compound & symmetry & case & functional & linear specific heat coefficient γ [mJ/(mol K²)] \\
\hline
Rh2InSn & P4/mmm, #123 & - & PBEsol+DMFT & 4.904 \\
CaRhCl6 & R-3 & +1.12% shear strain between [0001] and [11-20] & PBEsol+DMFT & 30.672 \\
ScHfCo4 & F-43m, #216 & - & PBEsol+DMFT & 21.348 \\
TaNbGa & I4mm, #107 & - & PBEsol+DMFT & 6.678 \\
MoAg & Pmma, #51 & - & PBEsol+DMFT & 5.112 \\
Hf2MoPb & P4/mmm, #123 & - & PBEsol+DMFT & 4.276 \\
vanadium(IV) sulfide (VS2) & P42/mnm, #136 & - & PBEsol+DMFT & 9.339 \\
Mn3Fe9Co2Ni & Cm, #8 & - & PBEsol+DMFT & 98.72 \\